| compound | space group | functional | resistivity rise at 300 K [% per K] | resistivity at 77 K [μΩ cm] | resistivity of 8nm wire along best of three axes at 300 K [μΩ cm] | current weighted mean free path at 300 K [nm] | Drude lifetime at 300 K [fs] | electronic thermal conductivity by Wiedemann Franz at 300 K [W/(m K)] |
|---|---|---|---|---|---|---|---|---|
| MoSi2-type PdTi₂ | - | r2SCAN | 0.37 | 2.4 | 26 | 7.8 | 15 | 47 |
| NiAs-type PtSb | - | r2SCAN | 0.34 | 4.0 | 32 | 6.6 | 6.3 | 40 |
| Al₅Ag₂ | R3̄m | r2SCAN | 0.38 | 0.88 | 15 | 14 | 11 | 100 |
| Cu₂ThSi₂ | I4/mmm | PBEsol + SOC | 0.37 | 3.6 | 42 | 11 | 17 | 33 |